Calculated properties

formula & space group & functional & result & observed \\
\hline
AmNa₃I₆ & C2, monoclinic & r2SCAN+rVV10 & formation energy relative to the convex hull 19 meV atom⁻¹; cohesive energy 2.88 eV per atom; crystallographic density Dx 4.68 g/cm3; formation energy E_f calculated with spin–orbit coupling (SOC) -1.403 eV per atom & - \\
TlBiS₂O₈ & R-3, rhombohedral & r2SCAN & formation energy relative to the convex hull 20 meV atom⁻¹; cohesive energy 4.20 eV per atom; crystallographic density Dx 5.41 g/cm3; formation energy E_f calculated with spin–orbit coupling (SOC) -1.388 eV per atom & - \\
ScCm2TaO7 & Imma & r2SCAN & formation energy relative to the convex hull 11 meV atom⁻¹; cohesive energy 7.13 eV per atom; crystallographic density Dx 9.45 g/cm3; total magnetization 0.00 μB per formula unit; formation energy E_f calculated with spin–orbit coupling (SOC) -3.525 eV per atom & - \\
C₄N₅S₃ & P-1, triclinic & r2SCAN+rVV10 & formation energy relative to the convex hull 361 meV atom⁻¹; cohesive energy 5.00 eV per atom; crystallographic density Dx 2.18 g/cm3 & - \\
CdTl₂K₂Cl₆ & C2/m, monoclinic & r2SCAN+rVV10 & formation energy relative to the convex hull 49 meV atom⁻¹; cohesive energy 3.07 eV per atom; crystallographic density Dx 3.96 g/cm3; formation energy E_f calculated with spin–orbit coupling (SOC) -1.605 eV per atom & - \\
InCa₂Br₅ & Cmcm, orthorhombic & r2SCAN+rVV10 & formation energy relative to the convex hull 31 meV atom⁻¹; cohesive energy 3.69 eV per atom; crystallographic density Dx 3.75 g/cm3 & - \\
SnZn₅Ce₂ & Cmcm, orthorhombic & r2SCAN & formation energy relative to the convex hull 0.0 meV atom⁻¹; cohesive energy 2.80 eV per atom; crystallographic density Dx 7.21 g/cm3; formation energy E_f calculated with spin–orbit coupling (SOC) -0.472 eV per atom & - \\
Zr₃LiNa₃Se₈ & R-3m, rhombohedral & r2SCAN & formation energy relative to the convex hull 57 meV atom⁻¹; cohesive energy 4.31 eV per atom; crystallographic density Dx 4.47 g/cm3 & - \\
Rb3SiH7 & P4/mbm & r2SCAN & formation energy relative to the convex hull 10 meV atom⁻¹; cohesive energy 2.36 eV per atom; crystallographic density Dx 2.77 g/cm3 & - \\
Cr₂MnAg₂Se₆ & C2/m, monoclinic & r2SCAN & formation energy relative to the convex hull 31 meV atom⁻¹; cohesive energy 3.41 eV per atom; crystallographic density Dx 5.95 g/cm3 & - \\
K3TlPu2Se6 & C2/m & r2SCAN+rVV10 & formation energy relative to the convex hull 28 meV atom⁻¹; cohesive energy 3.86 eV per atom; crystallographic density Dx 5.85 g/cm3; formation energy E_f calculated with spin–orbit coupling (SOC) -1.466 eV per atom & - \\
CuAlTe₂ (copper aluminum telluride) & I-42d, tetragonal & r2SCAN+rVV10 & formation energy relative to the convex hull 0.0 meV atom⁻¹; cohesive energy 3.62 eV per atom; crystallographic density Dx 5.31 g/cm3; formation energy E_f calculated with spin–orbit coupling (SOC) -0.388 eV per atom & density = 5.5 g/cm³ (chalcopyrite) \\